At the GGA-PBE level, Mg4TeSe3 [R3m, no. 160] shows a cell volume (hexagonal axes) of 687.7 Å³, a number of formula units Z of 3 and a volume per atom of 28.65 Å³. At the r2SCAN meta-GGA level, HfZn22 [Fd-3m, no. 227] shows a cell volume (Z = 8) of 2683 Å³ and a volume per atom of 14.58 Å³.